At the DFT (r2SCAN) level, the Fe 2p core level of Fe15Co (Pm-3m, #221) (reference: LaFePO, in space group 129) shows a Fermi-level-referenced binding energy (BE) of 706.93 eV, a core-electron binding energy shift (ΔCEBE) of 0.13 eV, an initial-state contribution to the binding energy shift of -0.09 eV and a final-state contribution to the core-level shift of 0.22 eV. At the DFT (r2SCAN) level, the Sc 2p core level of ScHfCo2Al4 (Amm2) (reference: scandium, in space group 194) shows a Fermi-level-referenced binding energy (BE) of 398.40 eV, a core-electron binding energy shift (ΔCEBE) of 0.10 eV, an initial-state contribution to the binding energy shift of -0.24 eV and a final-state contribution to the core-level shift of 0.34 eV.